Computed values

Ba2ThMg2Bi4 in C2/m | r²SCAN+rVV10 | computed smallest valence-to-conduction band separation at the same k-point 0.38 eV | computed band gap including spin-orbit coupling 0.05 eV
Sr2Zn5Ge in Cmcm, No. 63 | r2SCAN | E_form -0.33 eV atom⁻¹
Ti3Co2Ir in P4/mmm | r2SCAN | orbital-resolved DOS at E_F for Ti 3d (eV⁻¹ per Ti atom) 0.93 | orbital-resolved DOS at E_F for Co 3d (eV⁻¹ per Co atom) 0.22 | orbital-resolved DOS at E_F for Ir 5d (eV⁻¹ per Ir atom) 0.20
Na5CaTaP4 in Cc, No. 9 | HSE06 | computed smallest valence-to-conduction band separation at the same k-point 2.30 eV | computed band gap including spin-orbit coupling 2.08 eV | computed direct band gap with SOC 2.30 eV